Calculated properties

crystal	space group	functional	WGP extinction ratio at 248 nm [dB]	transmittance of the wire-grid polariser at a wavelength of 248 nm [%]
Ir2Ba3O9	#166	Meep, on r2SCAN with the gap of HSE06	5.2	60